Calculations on the (102) surface of BaV3O8 (P-1) (ending in half a plane of O over O) with r²SCAN+U yield a moment within spheres of topmost atoms (V) of 0.01 μB.